Calculated properties

Formula & Space group & Theory & Result \\
\hline
RuO(SO$_4$) & C2/c, monoclinic & DFT (r2SCAN) & splitting between the top valence band and the next same-spin band 0.00 eV \\
nickel titanium fluoride NiTiF$_6$ & Fm-3m, cubic & r²SCAN+U & splitting between the top valence band and the next same-spin band 0.00 eV \\
CsMn3O6 & C2/m & r²SCAN+U & splitting between the top valence band and the next same-spin band 1.67 eV \\
C$_{18}$H$_{20}$B$_2$F$_6$MnN$_{12}$Sb & P-1, triclinic & r²SCAN+rVV10 & splitting between the top valence band and the next same-spin band 1.17 eV; energy distance to the opposite-spin VBM 1.16 eV \\
CdMoO2(PO4) & P21/c, No. 14 & r²SCAN+U & splitting between the top valence band and the next same-spin band 0.15 eV \\
CaCuF5 & C2/c & DFT (r2SCAN) & splitting between the top valence band and the next same-spin band 0.04 eV \\
PuZnPO & R-3m, rhombohedral & DFT (r2SCAN) & splitting between the top valence band and the next same-spin band 0.00 eV \\
Fr$_3$TeF$_8$ & I-42m, tetragonal & DFT (r2SCAN) & splitting between the top valence band and the next same-spin band 2.09 eV \\
CaCuGeO4·H2O & P2_1/c, no. 14 & DFT (r2SCAN) & splitting between the top valence band and the next same-spin band 0.00 eV \\
zinc manganese oxide Zn$_2$MnO$_4$ & P4$_3$22, tetragonal & r²SCAN+U & splitting between the top valence band and the next same-spin band 0.00 eV \\
CsNaHg2F8 & P-1 & DFT (r2SCAN) & splitting between the top valence band and the next same-spin band 0.96 eV \\
Li$_6$V$_2$OF$_{11}$ & P1, triclinic & r²SCAN+U & splitting between the top valence band and the next same-spin band 0.01 eV; energy distance to the opposite-spin VBM 2.53 eV \\
barium bismuth cobalt oxide Ba$_2$BiCoO$_5$ & Cmc2$_1$, orthorhombic & r²SCAN+U & splitting between the top valence band and the next same-spin band 0.00 eV \\
silver chromium zirconium selenide AgCrZrSe$_4$ & Imma, orthorhombic & DFT (r2SCAN) & splitting between the top valence band and the next same-spin band 0.00 eV \\
rubidium uranium neptunium selenide Rb$_3$U$_2$NpSe$_6$ & C2/m, monoclinic & r²SCAN+rVV10 & splitting between the top valence band and the next same-spin band 0.02 eV \\
rubidium strontium copper chloride Rb$_3$SrCu$_2$Cl$_9$ & P-3m1, trigonal & r²SCAN+rVV10 & splitting between the top valence band and the next same-spin band 0.15 eV \\
BaCoSiO$_4$ & P6$_3$, hexagonal & r²SCAN+U & splitting between the top valence band and the next same-spin band 0.00 eV \\
magnesium scandium chromium selenide Mg$_2$ScCr$_3$Se$_8$ & R-3m, rhombohedral & DFT (r2SCAN) & splitting between the top valence band and the next same-spin band 0.00 eV \\
Sr$_2$Ag(BO$_3$)$_2$ & C2/m, monoclinic & DFT (r2SCAN) & splitting between the top valence band and the next same-spin band 0.67 eV \\
Li$_4$MnGeO$_6$ & C2, monoclinic & r²SCAN+U & splitting between the top valence band and the next same-spin band 0.12 eV \\
NaTl2CeI6 & R3, No. 146 & r²SCAN+U & splitting between the top valence band and the next same-spin band 0.32 eV; energy distance to the opposite-spin VBM 0.32 eV \\
cesium manganese chloride Cs$_3$Mn$_2$Cl$_7$ & I4/mmm, tetragonal & r²SCAN+U+rVV10 & splitting between the top valence band and the next same-spin band 0.00 eV \\
potassium strontium osmium oxide K$_3$Sr$_2$OsO$_6$ & C2/m, monoclinic & DFT (r2SCAN) & splitting between the top valence band and the next same-spin band 0.00 eV \\
calcium titanium tungsten oxide Ca$_2$TiWO$_6$ & P-1, triclinic & r²SCAN+U & splitting between the top valence band and the next same-spin band 0.00 eV \\